Computed values

compound; space group; functional; remark; result
Y31Ca15NaGeO64; Cm, No. 8; DFT-r2SCAN; -; conventional cell volume (Z = 2) 3506 Å³
Sr2Mg2SbAs3; Imm2; r2SCAN+rVV10; -; "unit-cell volume 413.0 Å³; number of formula units Z 2"
TiYN2; P3, No. 143; DFT-r2SCAN; -; "conventional cell volume 839.8 Å³; number of atoms in the cell 68; volume per atom 12.35 Å³"
CrZn2S4; I-42m, No. 121; rev-vdW-DF2; -; unit cell volume (Z = 2) 304.5 Å³
Mo2Nb2TaSi10; Fmmm, No. 69; DFT-r2SCAN; -; unit-cell volume (Z = 4) 845.9 Å³
VTaAlScO8; I-4, No. 82; DFT-PBEsol; -; volume of the conventional unit cell (Z = 2) 239.6 Å³
Al6AgCa; P4/mmm, No. 123; DFT-PBEsol; -; "unit cell volume 157.3 Å³; number of formula units Z 1"
Sn3PbSe4; Cmmm, No. 65; SG4; -; "unit cell volume 422.8 Å³; number of formula units Z 2"
Ba4Zr3PbO12; Im-3m; SevenNet-l3i5 (machine-learned potential); -; "unit cell volume 624.1 Å³; number of atoms in the cell 40; volume per atom 15.60 Å³"
Al2PtTa; Pmc21, No. 26; PET-MAD-S 1.6 (machine-learned potential); -; "volume of the conventional unit cell (8 atoms) 126.1 Å³; volume per atom 15.76 Å³"
Tl2TeBr6; P4/mnc, No. 128; optB86b-vdW; -; "volume of the unit cell (Z = 2) 588.4 Å³; volume per atom 32.69 Å³"
AuCaSi; P-6m2, No. 187; DFT (LDA); doubtful: it relaxed to a cell whose proportions differ from the given one's by over 8%; "conventional cell volume 59.20 Å³; number of atoms in the cell 3; volume per atom 19.73 Å³"
CoHfGe2; P4/nmm, No. 129; PET-OMat-S (machine-learned potential); -; "volume of the unit cell 127.2 Å³; number of formula units Z 2"
NiTa5; C2/m, No. 12; EAM (force field); -; "volume of the conventional unit cell (12 atoms) 200.9 Å³; volume per atom 16.74 Å³"
GaZnTi; P-6m2, No. 187; PET-OMat-S (machine-learned potential); -; "unit cell volume (Z = 1) 46.52 Å³; volume per atom 15.51 Å³"
BaIrRhO6; P312; DFT-r2SCAN; -; conventional cell volume (9 atoms) 134.1 Å³
SnCu2O3; C2/m, No. 12; DFT-r2SCAN; -; conventional cell volume (Z = 4) 309.6 Å³
TiTaMo2; Pmmm; EAM (force field); -; "cell volume (4 atoms) 66.21 Å³; volume per atom 16.55 Å³"
AlW2V3; P4/mmm, No. 123; DFT-r2SCAN; -; "unit cell volume 86.45 Å³; number of formula units Z 1; volume per atom 14.41 Å³"
AgZnIn2; R-3m; DFT-HSE06; -; "volume of the conventional unit cell (hexagonal axes) 251.3 Å³; number of formula units Z 3; volume per atom 20.94 Å³"
AuIrY2C; P4/mmm, No. 123; DFT-HSE06; -; unit cell volume (5 atoms) 95.91 Å³
Fe4VHf3; P4/mmm, No. 123; DFT (LDA); -; "unit-cell volume (Z = 1) 108.4 Å³; volume per atom 13.55 Å³"
Pt2Ir3P2; I41/amd, No. 141; r2SCAN+rVV10; -; unit cell volume (56 atoms) 811.4 Å³
PuRb2Cs2O6; C2/m, No. 12; DFT-r2SCAN; -; "unit cell volume 513.5 Å³; number of atoms in the cell 22"